Calculated properties

Compound, Space group, System, expt., Theory, Remark, Result
trigonal RaSr₂Po₃, P-3m1, -, -, r²SCAN shifted to the HSE06 gap + SOC, -, refractive index at long wavelengths 2.60; electronic permittivity 6.77; refractive index at 589 nm 3.15; birefringence at long wavelengths 0.018; birefringence at 589 nm 0.052; onset of direct absorption at 1 per μm 1.65 eV
monoclinic BaIn₂Sn₈, C2/m, -, -, r²SCAN, -, states at the Fermi level per eV per atom of its element (Ba 5d) 0.32; states at the Fermi level per eV per atom of its element (In 5s) 0.11; states at the Fermi level per eV per atom of its element (In 5p) 0.31; states at the Fermi level per eV per atom of its element (Sn 5s) 0.091; states at the Fermi level per eV per atom of its element (Sn 5p) 0.31
orthorhombic SmCo₂In, Pmma, "(100) facet, Co-terminated, with SmCoIn beneath and, on the other side, SmCoIn-terminated, with Co beneath", -, r²SCAN, -, mean surface energy 1.39 J/m²; mean tensile surface stress averaged over directions 1.9 N/m
orthorhombic Fr₂PtSe₂, Immm, -, -, r²SCAN+rVV10, -, mean Bader basin volume (Fr) 38.9 Å³; mean Bader basin volume (Pt) 25.3 Å³; mean Bader basin volume (Se) 30.5 Å³
zinc telluride, -, interstitial Mo (Moᵢ), -, DD-RSH-CAM, -, zero phonon line (hole capture at charge 0) 1.72 eV; relaxation energy (hole capture at charge 0) 0.22 eV; mean phonon energy (hole capture at charge 0) 19 meV; lower bound on the Huang Rhys factor (hole capture at charge 0) 11.6; classical barrier to nonradiative capture (hole capture at charge 0) 2.53 eV; emission peak if radiative (hole capture at charge 0) 1.50 eV
orthorhombic cobalt(III) oxide hydroxide, Pnma, -, -, HSE, -, calculated least direct gap 4.18 eV
Fe2P-type Pt₂Ge, -, -, -, HSE06 + SOC, -, undoped Seebeck coefficient (300 K) 2 μV/K; undoped Seebeck coefficient (600 K) 5 μV/K; undoped Seebeck coefficient (900 K) 8 μV/K
monoclinic BaSn₂O₃, C2/c, -, -, TPSS, -, calculated band gap 1.22 eV
C14 SrMg₂, -, -, -, r²SCAN, -, root mean square Fermi speed 0.50 ×10⁶ m/s; states of both spins at Fermi level 0.61 per eV per atom; electron phonon coupling lambda 0.24; transport electron phonon coupling 0.24; phonon energy below which half of the transport coupling lies 18 meV; phonon energy below which half of the resistivity at 77 K lies 15 meV
tetragonal barium tritelluride, P-42₁m, "F-on-Te substitution (F_{Te}), reduced coordinates (0.2, 0.7, 0.5), position 4e", -, HSE, -, transition level above valence band (+1/0) 0.51 eV; transition level below conduction band (+1/0) 0.98 eV; transition level above valence band (0/-1) 0.59 eV; transition level below conduction band (0/-1) 0.91 eV
trigonal Mo₂TeS₃, P3m1, -, -, r²SCAN+rVV10 and r²SCAN, signs depend on the cell's orientation, piezoelectric stress coefficient (e15) -0.06 C/m²; piezoelectric stress coefficient (e22) 0.06 C/m²; piezoelectric stress coefficient (e31) -0.03 C/m²; piezoelectric stress coefficient (e33) -0.28 C/m²
hexagonal MnRhSi, P-62m, -, -, r²SCAN, -, calculated band gap 0.00 eV
stannite-type copper magnesium tin sulfide, -, -, -, HSEsol, -, volume 20.3 Å³ per atom
rhombohedral LiScAlBiO₆, R3, -3% axial strain in the [1-100] direction, -, r²SCAN, -, static dielectric constant 13.9
Mg3FePt4, P4/mmm, -, -, r²SCAN + SOC, -, magnetic anisotropy constant -4.50 MJ/m³; magnetic anisotropy energy -3.4 meV per magnetic atom
Mn3O4, I41/amd, -, formation enthalpy = -1387 kJ/mol (298 K), rVV10, -, formation energy -1.78 eV per atom
trigonal CoAu₂AgIn, P3m1, -, -, TM, -, density of states within about 0.2 eV of the Fermi level 0.560 states/eV per atom; spin polarisation near the Fermi level -43.04 %; largest spin moment on one atom 1.776 μB
double perovskite Sr₂YBiO₆, -, at 600 kelvin, -, r²SCAN, -, frequency below which heat is carried in 100 nm grains (50%) 62 cm-1; frequency below which heat is carried in 100 nm grains (90%) 195 cm-1
hafnium zirconate, Pc, "Y–Y complex (Y_{Zr}–Y_{Hf}), chemically ordered alloy", -, HSE, -, net spin moment (charge 0) 0 μB; net spin moment (charge -2) 0 μB
cubic ThRu₂, Fd-3m, -, -, r²SCAN, -, bulk modulus 178 GPa
Cr3Se8, R-3, -, -, r²SCAN + SOC, -, spin magnetisation 0.41 T
orthorhombic lead aluminate, Ama2, at 300 kelvin, -, r²SCAN, -, frequency below which heat is carried in 100 nm grains (50%) 160 cm-1; frequency below which heat is carried in 100 nm grains (90%) 501 cm-1
monoclinic CdGa₂Cl₈, Pc, -, -, "r²SCAN+U, scaled to measurement", -, energy of Mn²⁺'s emission from r2SCAN+U 2.00 eV
hexagonal diindium selenide, P6₃/mmc, "(0001) facet, 5.6 Å thick", -, r²SCAN-L, -, calculated band gap 1.31 eV